Simulation summary

## CaCuGe₃ (No. 10)
r2SCAN results
(ρλ)_max (worst transport axis): 56.6 ×10⁻¹⁶ Ω m²